First-principles data

| Compound | Space group | Functional | Phonon entropy Sph(50 K) [J/(mol K)] | Phonon entropy Sph(100 K) [J/(mol K)] | Phonon entropy Sph(200 K) [J/(mol K)] | Phonon entropy Sph(298 K) [J/(mol K)] | Phonon entropy Sph(600 K) [J/(mol K)] | Phonon entropy Sph(1000 K) [J/(mol K)] |
|---|---|---|---|---|---|---|---|---|
| La2HfO5 | Pnma | r²SCAN | 20.0 | 59.2 | 135.2 | 196.0 | 321.6 | 420.0 |